{"formula": "PdZr₆N₄", "sg": "Cmcm, #63", "xc": "r²SCAN", "lightness in the CIE L*a*b* color space": 81, "CIE a*": -1, "CIE b*": 9, "C* value in CIELAB color space": 9}